First-principles data

Crystal; Space group; System; Functional; Result
MgSnAsP; Cc; -; HSE06, with r2SCAN's spin-orbit correction; calculated photodiode band gap 1.60 eV
tin silicide (SnSi2); I-4m2; (001) biaxial strain, ε = -2%; hybrid DFT (HSE06); calculated E_gap 0.77 eV
Al2SiTe; I-42d; -; HSE06 with spin–orbit coupling; intrinsic carrier concentration at 900 K 9.8e+15 cm^-3
europium silver antimonide (EuAgSb); P63/mmc; -; r2SCAN+rVV10; "volume-normalised absorption cross-section of a small spherical particle in water over 400–700 nm 11 μm²/μm³; volume-normalised absorption cross-section of a small spherical particle in water over 700–1350 nm 2.6 μm²/μm³"